DFT results

| Crystal | Symmetry | Theory | Calculated G₀W₀ quasiparticle band gap [eV] |
|---|---|---|---|
| K2Zr(PO4)2 | P-3 | G0W0@r²SCAN | 8.23 |